First-principles data

C$_2$H$_6$Hg$_2$O$_6$S$_2$ in No. 15 (external pressure of 1.5 GPa) was studied in MACE-MPA-0+D3(BJ) (machine-learned potential), where its volume equals 12 A^3/atom.
Within DFT-r2SCAN, Au1 Ca3 Ge2 Sn3 in No. 189 is found to have a N(E$_F$) with SOC of 0.38 per eV per atom.
Ir2 U1 in No. 227 was studied in DFT-r2SCAN, where its charge-current spin polarization P$_j$ (majority spin positive) equals -10 %, its ħω_p (minimum over directions) equals 3.47 eV, its largest plasma energy ħω_p along any direction equals 3.47 eV, its resistivity–mean free path product equals 11.0 10⁻¹⁶ Ω m², its ρ$_{0λ}$ along the optimal transport axis equals 11.0 10⁻¹⁶ Ω m² and its ρλ along the worst axis equals 11.0 10⁻¹⁶ Ω m².
Within r²SCAN+rVV10, the (001) surface of Ba4TeSe2S in Imma (ending in Ba2SeS over Ba2TeSe, from the bulk band edges) is found to have a VBM depth below vacuum of 4.2 eV.